Q: What does r2SCANh give for gray As (space group R-3m) (remark: it relaxed far from the starting structure)?
A: The bulk modulus is 21 GPa.
Measurements on it find a bulk modulus of 63.1 GPa (298 K).